First-principles data

PBEsol predicts that In3Al3Sb2As4 in P3m1 (-3% biaxial strain in the (11-20) plane) (remark: without LO-TO splitting) has a top zone-centre optical mode of 378 1/cm.